Simulation summary

Cu2NiO3 (Pmmn)
functional: hybrid DFT (HSE06)
remark: not the ground state
total spin moment: 4.00 μB/formula unit

tetragonal Sr2CoPdO4 (I4/mmm)
functional: hybrid DFT (HSE06)
total magnetic moment: 0.00 μB per formula unit

tetragonal AgCr2BiBr8 (I422)
functional: EV93
remark: not the ground state
total spin moment: 8.00 μB/formula unit

rhombohedral KTbS2 (R-3m)
functional: r²SCAN+rVV10
remark: 4f moments left out
net magnetic moment: 0.00 μB per formula unit

Fe2Si (P-62m)
functional: DFT (PBEsol)
net magnetic moment: 3.87 μB/formula unit

Sr2FeSbO6 (I4/m)
functional: r²SCAN+U
net magnetic moment: 0.00 μB/formula unit

rhombohedral La2BrCl2 (R3m)
functional: HSEsol
magnetic moment per formula unit: 0.38 μB

orthorhombic SrTa2O6 (Pnma)
functional: DFT (r2SCAN)
magnetic moment per formula unit: 0.00 μB

ScGa5As (Pmmm)
functional: DFT (r2SCAN)
magnetic moment per formula unit: 0.00 μB

tetragonal BaMn2Ge2 (I4/mmm)
functional: optB88-vdW
remark: other calculations of this phase find no net moment
magnetic moment per formula unit: 4.18 μB

cubic Rb2LiScH6 (Fm-3m)
functional: DFT (r2SCAN)
total spin moment: 0.00 μB per formula unit

tetragonal BaNd2ZnO5 (I4/mcm)
functional: DFT (r2SCAN)
remark: 4f moments left out
total spin moment: 0.00 μB per formula unit